Calculated properties

Ba3 Cd2 Sb4 in C2/m
functional: HSE06
cell volume V (18 atoms): 635.4 Å³

O2 Sb1 Se2 V1 in Cmmm
functional: PBEsol
unit-cell volume: 204.4 Å³
number of atoms in the cell: 12
volume per atom: 17.03 Å³

C4 Hf1 Ta2 W1 in Pmm2
functional: r²SCAN-L
unit-cell volume: 90.21 Å³
number of formula units Z: 1
volume per atom: 11.28 Å³

Mg2 O5 Sc2 in P21/c
functional: r2SCAN
cell volume: 371.2 Å³
number of formula units Z: 4

Al3 Si2 Sr3 Zn1 in P-62m
functional: TM
conventional cell volume (9 atoms): 201.8 Å³

Pt3 Se2 Te4 in Cm
functional: PBE
cell volume V: 444.7 Å³
number of atoms in the cell: 18

O6 Ru3 Sr1 in C2/m
functional: r2SCAN
conventional cell volume: 270.2 Å³
number of atoms in the cell: 20

zinc-blende SnC in F-43m
functional: PBE
unit cell volume (8 atoms): 131.0 Å³

Cu1 Mo1 Zr2 in P4/mmm
functional: PBEsol
cell volume V: 69.80 Å³
number of atoms in the cell: 4

Cs2SnPbI6 in P4/m
functional: PET-MAD-S 1.6 (machine-learned potential)
volume of the unit cell: 483.6 Å³
number of atoms in the cell: 10

B1 Pd6 Y2 in Fm-3m
functional: r2SCAN
unit cell volume (36 atoms): 582.8 Å³
volume per atom: 16.19 Å³

Ta (elemental tantalum) in Im-3m
functional: PW91
unit-cell volume (2 atoms): 36.50 Å³

Br2 Ca1 H2 in P-1
functional: r2SCAN
unit cell volume: 219.0 Å³
number of atoms in the cell: 10
volume per atom: 21.90 Å³

K1 Sb1 Zn1 in P-6m2
functional: WC
cell volume: 92.89 Å³
number of formula units Z: 1

C2 V2 Zr1 in Immm
functional: WC
volume of the conventional unit cell: 121.7 Å³
number of formula units Z: 2
volume per atom: 12.17 Å³

Cu2 Hg1 Pb1 S3 Se1 in Cm
functional: vdW-DF2
volume of the conventional unit cell: 419.8 Å³
number of atoms in the cell: 16
volume per atom: 26.24 Å³

Fe11 Ni6 Tb2 in R-3m
functional: PBE
cell volume V (hexagonal axes): 751.3 Å³
number of formula units Z: 3
volume per atom: 13.18 Å³

Co2PtPdNi4 in Pmmm
functional: PBEsol
cell volume V: 92.96 Å³
number of atoms in the cell: 8

cubic boron nitride
functional: SCAN
volume of the unit cell (8 atoms): 46.92 Å³

Bi4 Cl1 I3 Se4 in Pm
functional: PBEsol
volume of the conventional unit cell: 375.5 Å³
number of formula units Z: 1
volume per atom: 31.29 Å³

ordered SnCdS0.5TeSe0.5 in Pm
functional: vdW-DF2
volume of the unit cell: 262.0 Å³
number of atoms in the cell: 8

Ag1 Al12 Cu1 Pt2 Ru2 in I4mm
functional: PBEsol
unit cell volume: 619.5 Å³
number of atoms in the cell: 36

Ag2S (disilver sulfide) in P43212
functional: r2SCAN
unit cell volume: 241.6 Å³
number of formula units Z: 4

Ru1 Si2 in Fm-3m
functional: PBE
cell volume (Z = 4): 183.7 Å³